Computed values

hexagonal ScMgCF (P63mc)
functional: diffusion Monte Carlo on cohesion (with LDA's fixed nodes)
DMC cohesive energy: 5.06 eV atom⁻¹